Calculated properties

According to r²SCAN, SrNiRhSb2 in P4/nmm has a bulk elastic modulus of 91 GPa.